Simulation summary

Within revPBE, Mn3B4 [Immm] is found to have a unit cell volume (14 atoms) of 113.3 Å³.
Within r2SCAN+rVV10, BaAl2Se4 [P4/nbm] is found to have a unit-cell volume of 398.6 Å³ and a number of atoms in the cell of 14.
Cs2Rb2AuBr3 [Cmmm] was studied in PBEsol, where its cell volume V (16 atoms) equals 693.9 Å³ and its volume per atom equals 43.37 Å³.
Within r²SCAN, Ba2Sr3In5Sn [P-6m2] is found to have a unit cell volume of 375.8 Å³, a number of formula units Z of 1 and a volume per atom of 34.16 Å³.
Within r2SCAN+rVV10, LiAl(SO3)2·10H2O [P1] is found to have a unit-cell volume of 311.6 Å³ and a number of atoms in the cell of 40.
Within r²SCAN, RhPt [R-3m] is found to have a unit cell volume (hexagonal axes, Z = 3) of 87.13 Å³ and a volume per atom of 14.52 Å³.
SiSn [Fmmm] was studied in PBEsol, where its unit-cell volume (16 atoms) equals 451.9 Å³.
KNi2Te2 [Fmmm] was studied in HSE06 (remark: doubtful: it relaxed to a cell whose proportions differ from the given one's by over 8%), where its cell volume equals 477.0 Å³ and its number of formula units Z equals 4.
Within r²SCAN, NaF3 [R-3m] is found to have a cell volume (hexagonal axes) of 135.2 Å³ and a number of atoms in the cell of 12.
Within r²SCAN, V3NiP4 [Pm] is found to have a conventional cell volume of 105.9 Å³ and a number of atoms in the cell of 8.
Within PET-OMat-S (machine-learned potential), Zr2NiGa3 [R-3m] is found to have a cell volume (hexagonal axes, 18 atoms) of 295.8 Å³.
Within r2SCAN+D3(BJ), Sn3PtS4Se4 [P3m1] is found to have a conventional cell volume of 279.8 Å³, a number of atoms in the cell of 12 and a volume per atom of 23.32 Å³.
TlSeCl [P1] was studied in r2SCAN+rVV10, where its volume of the conventional unit cell (9 atoms) equals 260.7 Å³ and its volume per atom equals 28.97 Å³.
Pd3In [R-3m] was studied in HSE06, where its unit cell volume (hexagonal axes) equals 192.6 Å³, its number of atoms in the cell equals 12 and its volume per atom equals 16.05 Å³.
Mg2AgAu3Cd10 [Cm] was studied in PET-MAD-S 1.6 (machine-learned potential), where its unit cell volume (32 atoms) equals 646.9 Å³.
pseudo-scheelite CsO4I was studied in r2SCAN+rVV10, where its unit-cell volume (24 atoms) equals 483.1 Å³.
Within r2SCAN+rVV10, GaGeTe [R-3m] is found to have a cell volume (hexagonal axes, Z = 6) of 498.1 Å³.
Cd2Hg2STe3 [P3m1] was studied in r2SCAN+SOC, where its volume of the unit cell equals 262.0 Å³ and its number of formula units Z equals 1.
Within r²SCAN, Y3CBi [Cmmm] is found to have a volume of the conventional unit cell of 486.4 Å³ and a number of formula units Z of 4.
Within PBEsol, BaNi2Zn3 [Cmcm] is found to have a volume of the unit cell (24 atoms) of 415.3 Å³.
3R-NbS2 was studied in rVV10, where its volume of the conventional unit cell (hexagonal axes, Z = 3) equals 179.7 Å³.
Fe2BC [Amm2] was studied in PBEsol, where its unit-cell volume (Z = 2) equals 60.10 Å³.
Within LDA, In4P3As [Amm2] is found to have a conventional cell volume of 408.8 Å³ and a number of atoms in the cell of 16.
Cd2GeSe4 [Pnma] was studied in HSEsol, where its volume of the unit cell (28 atoms) equals 705.9 Å³.